[r2SCAN meta-GGA] CaMg8Rh4 in I4/mmm: closest Mg–Rh contact distance = 2.71 Å, closest Ca–Mg contact distance = 2.99 Å
[r2SCAN+rVV10] TlInGeSe3 in P21/m: closest Ge–Se contact distance = 2.47 Å, closest In–Se contact distance = 2.72 Å, closest Tl–Se contact distance = 3.23 Å
[r2SCAN meta-GGA] LaAuN in P4/nmm: closest Au–N contact distance = 2.36 Å, closest La–N contact distance = 2.42 Å
[r2SCAN meta-GGA] TiSn9O20 in C2/m: closest Ti–O contact distance = 1.97 Å, closest Sn–O contact distance = 2.05 Å
[r2SCAN meta-GGA] Rb2ZrSi2O7 in P21/m: closest Si–O contact distance = 1.61 Å, closest Zr–O contact distance = 2.08 Å, closest Rb–O contact distance = 2.91 Å
[r2SCAN meta-GGA] BaSrAg in I4mm: closest Sr–Ag contact distance = 3.38 Å, closest Ba–Ag contact distance = 3.52 Å
[r2SCAN+rVV10] Cs3La2DySe6 in C2/m: closest Dy–Se contact distance = 2.90 Å, closest La–Se contact distance = 3.02 Å, closest Cs–Se contact distance = 3.57 Å
[r2SCAN meta-GGA] Ga7Al2 in P-31m: Ga–Ga nearest-neighbor distance = 2.88 Å, closest Ga–Al contact distance = 2.89 Å